We ran r2SCAN with HSE06 band edges on the O$_{F}$ defect in strontium magnesium zinc fluoride SrMgZnF$_6$ (P-31c, No. 163) and found that its ZPL energy for hole capture by the -1 charge state is 3.95 eV.
We ran r2SCAN+rVV10 with HSE06 band edges on the F$_{S}$ defect in ordered GeSe$_{0.875}$S$_{0.125}$ (P-1, No. 2) and found that its zero-phonon line for electron capture in charge state 0 is 0.74 eV and its classical CC-diagram barrier to nonradiative electron trapping by a defect of charge 0 is 0.04 eV.
We ran r2SCAN with HSE06 band edges on F on O's site in Ba(NO3)Cl (Pnma) (site 8d at 0.07 0.55 0.35) (remark: further charges may be stable) and found that its zero-phonon line for electron capture in charge state 0 is 1.84 eV, its Franck-Condon shift d$_{FC}$ for capture of an electron by a center of charge 0 is 1.48 eV, its ⟨ħω⟩ (e⁻ capture, initial q = 0) is 107 meV and its classical CC-diagram barrier to nonradiative electron trapping by a defect of charge 0 is 0.02 eV.
When Ba on Zn's site in BaZn2Si2O7 (Cmcm) is calculated with r2SCAN with HSE06 band edges, the zero-phonon line for electron capture in charge state +1 is 4.57 eV, the Franck-Condon shift d$_{FC}$ for capture of an electron by a center of charge +1 is 1.39 eV, the ⟨ħω⟩ (e⁻ capture, initial q = +1) is 64 meV, the HR factor S, lower limit (e⁻ capture, charge state +1) is 21.7, the classical CC-diagram barrier to nonradiative electron trapping by a defect of charge +1 is 1.81 eV and the PL band maximum ħω_max for radiative capture of a CBM electron in charge state +1 is 3.17 eV.
We ran r2SCAN with HSE06 band edges on the N$_{Al}$ defect in B1 aluminum nitride and found that its zero-phonon line for electron capture in charge state -2 is 3.04 eV, its Franck-Condon shift d$_{FC}$ for capture of an electron by a center of charge -2 is 1.08 eV, its ⟨ħω⟩ (e⁻ capture, initial q = -2) is 142 meV, its HR factor S, lower limit (e⁻ capture, charge state -2) is 7.6, its classical CC-diagram barrier to nonradiative electron trapping by a defect of charge -2 is 0.90 eV and its PL band maximum ħω_max for radiative capture of a CBM electron in charge state -2 is 1.97 eV.